fluorite-type CuAl2 (Fm-3m) was studied in PET-OMAD-S (machine-learned potential), where its unit cell volume equals 188.0 Å³ and its number of formula units Z equals 4.
Ti$_{4}$S$_{5}$ (I4/m, no. 87) was studied in DFT (PBEsol), where its unit cell volume (Z = 2) equals 281.1 Å³ and its volume per atom equals 15.62 Å³.
Mn$_{4}$CoNiCu$_{2}$Sb$_{4}$ (I$\bar{4}$2m, no. 121) was studied in DFT (PBEsol), where its unit cell volume equals 408.2 Å³ and its number of atoms in the cell equals 24.
Within MACE-MPA-0 (machine-learned potential), Pd$_{5}$PtGe$_{8}$ (P2/m, no. 10) is found to have a unit cell volume (Z = 1) of 250.0 Å³ and a volume per atom of 17.86 Å³.
Within DFT (PBEsol), K$_{3}$BAs$_{2}$ (C2/c, no. 15) is found to have a unit cell volume (Z = 4) of 724.1 Å³.
Within r²SCAN+rVV10, Cu$_{3}$As$_{2}$ (Ibam, no. 72) is found to have a unit cell volume of 296.0 Å³ and a number of formula units Z of 4.
Within DFT (PBEsol), InGaO3 (R32) is found to have a unit cell volume (hexagonal axes, Z = 6) of 342.7 Å³.
Ta2W5Mo5 (C2/m) was studied in r2SCAN meta-GGA, where its unit cell volume equals 385.9 Å³, its number of formula units Z equals 2 and its volume per atom equals 16.08 Å³.